Simulation summary

potassium dititanate (space group C2/m) | HSE06, on the structure from r²SCAN | electronic permittivity in HSE06 3.16